First-principles data

Task: estimate the LDA result for YCrGa5 (space group P4/mmm) (no spin) (remark: doubtful: it includes the strain energy of another functional's geometry).
Answer: energy referenced to the state obtained from a ferromagnetic (FM) initial guess 153.7 meV per Cr atom